Within r2SCAN+rVV10, CuC$_{2}$N$_{3}$ (copper(I) dicyanamide) [Cmcm] is found to have a field gradient Vzz (Cu) of -12.5 ×10²¹ V/m², a field gradient's asymmetry (Cu) of 0.01, a quadrupole coupling size (Cu) of 66.3 MHz, a highest NQR line (Cu) of 33.1 MHz, a field gradient Vzz (C) of -2.48 ×10²¹ V/m² and a field gradient's asymmetry (C) of 0.21.